First-principles data

crystal; space group; case; method; result
CuTaO3; R-3c; temperature: 300; HSE; "lattice thermal conductivity in its best direction at 300 K by the Boltzmann equation in HSE06 6.19 W/(m K); mean lattice thermal conductivity with one isotope of each element at 300 K by the Boltzmann equation in HSE06 5.50 W/(m K); share of the heat-carrying phonons' scattering that is by four-phonon collisions at 300 K by the Boltzmann equation in HSE06 18.6 %; free path beyond which half of the heat is carried at 300 K by the Boltzmann equation in HSE06 10.3 nm; lattice thermal conductivity along a at 300 K by the Boltzmann equation in HSE06 5.13 W/(m K); lattice thermal conductivity along b at 300 K by the Boltzmann equation in HSE06 5.13 W/(m K)"
Ce2Zn5Pb; Cmcm; -; r²SCAN; "absorption of a small sphere in water (400 to 700 nm) 14 μm²/μm³; absorption of a small sphere in water (700 to 1350 nm) 4.9 μm²/μm³"
Y2Rh3IrP4; P-4m2; -; r²SCAN; "plasma frequency 3.57 eV; rms Fermi velocity 4.49 ×10⁵ m/s; resistivity times mean free path 19.5 ×10⁻¹⁶ Ω m²; lowest plasma frequency 2.70 eV; highest plasma frequency 3.93 eV; resistivity times mean free path along best axis 16.5 ×10⁻¹⁶ Ω m²"
Ga2Te5; Cmc21; -; r2SCAN+rVV10; "rms displacement along one axis at 0 K (Ga) 0.048 Å; rms displacement along one axis at 0 K (Te) 0.043 Å"